Simulation summary

When Ba4O10Ti3 in Fmm2, no. 42 is calculated with r2SCAN, the electron Frohlich coupling is 3.35, the electron polaron binding is 268 meV, the electron polaron mass is 4.6 m_e and the mean longitudinal polar phonon is 76 meV.
When Al4GeO8 in C2/m, no. 12 is calculated with r2SCAN, the electron Frohlich coupling is 1.68, the electron polaron binding is 163 meV, the electron polaron mass is 0.60 m_e, the hole Frohlich coupling is 6.09 and the mean longitudinal polar phonon is 95 meV.
When Nd2TeS2 in P-3m1 is calculated with r2SCAN+rVV10 and r2SCAN, the electron Frohlich coupling is 1.26, the electron polaron binding is 36 meV, the electron polaron mass is 0.67 m_e, the hole Frohlich coupling is 1.17, the hole polaron binding is 33 meV and the hole polaron mass is 0.57 m_e.
We ran r2SCAN on Er3PrS6 in P2_1/m, no. 11 and found that its electron Frohlich coupling is 1.52, its electron polaron binding is 58 meV, its electron polaron mass is 0.93 m_e, its hole Frohlich coupling is 1.62, its hole polaron binding is 62 meV and its hole polaron mass is 1.0 m_e.
When CdF6Pt in R-3, no. 148 is calculated with r2SCAN, the electron Frohlich coupling is 5.06, the electron polaron binding is 217 meV, the hole Frohlich coupling is 6.27 and the mean longitudinal polar phonon is 40 meV.
We ran r2SCAN+rVV10 and r2SCAN on Hf2S6Te in C2/m, no. 12 and found that its electron Frohlich coupling is 1.85, its electron polaron binding is 54 meV, its electron polaron mass is 0.97 m_e, its hole Frohlich coupling is 2.31, its hole polaron binding is 66 meV and its hole polaron mass is 1.7 m_e.
When Zn2GeSiN4 in P21 is calculated with r2SCAN, the electron Frohlich coupling is 0.613, the electron polaron binding is 54 meV, the electron polaron mass is 0.31 m_e and the mean longitudinal polar phonon is 88 meV.
When GaInSe3 in Cmc2_1, no. 36 is calculated with r2SCAN+rVV10 and r2SCAN, the electron Frohlich coupling is 0.455, the electron polaron binding is 12 meV, the electron polaron mass is 0.16 m_e, the hole Frohlich coupling is 1.08, the hole polaron binding is 28 meV and the hole polaron mass is 0.82 m_e.
We ran r2SCAN on indium(I) tetrafluoroborate in Pnma, no. 62 and found that its electron Frohlich coupling is 7.93, its hole Frohlich coupling is 27.3 and its mean longitudinal polar phonon is 24 meV.
We ran r2SCAN on Rb3Ta(O2)4 in I-42m and found that its electron Frohlich coupling is 7.53, its hole Frohlich coupling is 15.8 and its mean longitudinal polar phonon is 24 meV.
When MgGaAlTe2Se2 in C2 is calculated with r2SCAN+rVV10 and r2SCAN, the electron Frohlich coupling is 0.549, the electron polaron binding is 18 meV, the electron polaron mass is 0.34 m_e, the hole Frohlich coupling is 0.834 and the hole polaron binding is 27 meV.
We ran r2SCAN on O11Te4Y2 in C2/c, no. 15 and found that its electron Frohlich coupling is 3.74, its electron polaron binding is 207 meV, its hole Frohlich coupling is 4.28, its hole polaron binding is 241 meV and its mean longitudinal polar phonon is 52 meV.